DFT results

CuAl₂O₄ (I4₁/amd, #141) by r²SCAN+U -> theoretical density 4.61 g/cm3, E_hull (compound itself excluded from the hull) 42 meV atom⁻¹ [experiment: CuAl2O4 (Fd-3m): density 4532 kg/m³ (293 K)]